Computed values

crystal	space group	system	method	result
Ba4Zr3TiO12	I4mm	holes	HSE06 with spin–orbit coupling	Seebeck coefficient at 900 K (doping 1e+18 per cm³) 836 μV/K; Seebeck coefficient at 900 K (doping 1e+19 per cm³) 638 μV/K; Seebeck coefficient at 900 K (doping 1e+20 per cm³) 440 μV/K; Seebeck coefficient at 900 K (doping 1e+21 per cm³) 242 μV/K
Cu₅Ge	R32, no. 155	-	r²SCAN	resistivity times mean free path along worst axis 11.5 ×10⁻¹⁶ Ω m²
wurtzite CdTe	P6₃mc, no. 186	+3% shear strain between [11-20] and [1-100]	bond-order (force field)	lowest optical phonon at the zone centre (negative if imaginary) 45.94 cm⁻¹
CoTh2Br2	C2/m	-	r2SCAN+rVV10	states at the Fermi level 0.48 per eV per atom